According to r²SCAN+D3(BJ), monoclinic sulfur(VI) oxide in #14 (+3% biaxial strain in the (001) plane) has a longest distance from O to its first shell of neighbours of 1.633 Å and a strain normal to the (001) plane of -1.483 %.
According to DFT (PBEsol), KNaTa2O6 in Amm2 (at 10 GPa) has a longest distance from O to its first shell of neighbours of 1.971 Å and a change in volume of -4.322 %.